Compound	Symmetry	System	Method	Result
orthorhombic Ca2Si	Pnma	at T = 300 K	DFT (r2SCAN)	a-axis κph within one 100 nm crystallite 1.9 W/(m·K); b-axis lattice thermal conductivity of a single 100 nm grain 2.0 W/(m·K); intragrain lattice thermal conductivity along c for a grain size of 100 nm 2.0 W/(m·K)
SrFeP	P4/nmm	-	r²SCAN+rVV10	Vzz at the Sr nucleus -3.78 ×10²¹ V/m²; (Vxx − Vyy)/Vzz at the Sr site 0.12; absolute value of the nuclear quadrupole coupling constant of strontium 27.9 MHz; highest ν_NQR(Sr) 4.64 MHz; Vzz at the Fe nucleus -0.31 ×10²¹ V/m²; (Vxx − Vyy)/Vzz at the Fe site 0.98